Computed values

barium gallate (No. 173); AMSET (on r2SCAN's bands); mobility of electrons in the photodiode 29.3 cm²/(V s); mobility of holes in the photodiode 1.0 cm²/(V s)